DFT results

| formula | symmetry | theory | result |
|---|---|---|---|
| Ag1 F10 H2 Na3 O2 Sn2 | P1 | DFT-r2SCAN | volume per atom 13.2 Å3/atom |
| In2 La1 Pd4 Y1 | P$\bar{6}$m2 | DFT-r2SCAN | EFG tensor eigenvalue V$_{zz}$ for La -9.04 ×10²¹ V/m²; η$_Q$(La) 0.00; magnitude of C$_Q$(La) 45.0 MHz; position of the highest-frequency peak in the lanthanum NQR spectrum 9.65 MHz; EFG tensor eigenvalue V$_{zz}$ for Y -4.48 ×10²¹ V/m²; η$_Q$(Y) 0.00 |